When Sn_{Ga} in glassy Ga₄₀O₆₀ is calculated with HSE06 (remark: this method missed its lab check; a learned potential made the glass; often inside a band), the standard deviation of the site distribution of vertical levels for the 0 to -1 transition, referenced to the valence band top is 0.24 eV. We ran HSE06 on Sn_{In} in amorphous indium-gallium-zinc-oxygen (14.3 at.% In, 14.3 at.% Ga, 14.3 at.% Zn and 57.1 at.% O) (remark: this method missed its lab check; a learned potential made the glass; only 3 of 6 sites gave a value) and found that its standard deviation of the site distribution of vertical levels for the 0 to +1 transition, referenced to the valence band top is 0.77 eV. When C_{Si} in glassy N₄₀O₂₀Si₄₀ is calculated with HSE06 (remark: this method missed its lab check in oxides; a learned potential made the glass), the standard deviation of the site distribution of vertical levels for the 0 to -1 transition, referenced to the valence band top is 0.74 eV and the standard deviation of the site distribution of vertical levels for the -1 to 0 transition, referenced to the valence band top is 0.59 eV. We ran HSE06 on P_{Si} in glassy La₁₈.₁₈O₆₃.₆₄Si₁₈.₁₈ (remark: this method missed its lab check; a learned potential made the glass) and found that its standard deviation of the site distribution of vertical levels for the -1 to 0 transition, referenced to the valence band top is 0.19 eV. We ran HSE06 on Sn_{Y} in glassy O₆₀Y₄₀ (remark: this method missed its lab check; a learned potential made the glass) and found that its standard deviation of the site distribution of vertical levels for the +1 to 0 transition, referenced to the valence band top is 0.16 eV, its standard deviation of the site distribution of vertical levels for the 0 to +1 transition, referenced to the valence band top is 0.26 eV, its standard deviation of the site distribution of vertical levels for the 0 to -1 transition, referenced to the valence band top is 0.31 eV and its standard deviation of the site distribution of vertical levels for the -1 to 0 transition, referenced to the valence band top is 0.29 eV. We ran HSE06 on Te on Al's site in amorphous Al2O3 (remark: this method missed its lab check; a learned potential made the glass; often inside a band) and found that its standard deviation of the site distribution of vertical levels for the +2 to +3 transition, referenced to the valence band top is 0.25 eV and its standard deviation of the site distribution of vertical levels for the +1 to 0 transition, referenced to the valence band top is 0.29 eV. We ran HSE06 on P_{Ta} in glassy O₇₁.₄₃Ta₂₈.₅₇ (remark: this method missed its lab check; a learned potential made the glass; only 3 of 6 sites gave a value) and found that its standard deviation of the site distribution of vertical levels for the +1 to 0 transition, referenced to the valence band top is 0.16 eV. We ran HSE06 on Ge_{Al} in glassy Al₂₅Hf₁₂.₅O₆₂.₅ (remark: this method missed its lab check; a learned potential made the glass) and found that its standard deviation of the site distribution of vertical levels for the 0 to +1 transition, referenced to the valence band top is 0.45 eV, its standard deviation of the site distribution of vertical levels for the 0 to -1 transition, referenced to the valence band top is 0.39 eV and its standard deviation of the site distribution of vertical levels for the -1 to 0 transition, referenced to the valence band top is 0.36 eV.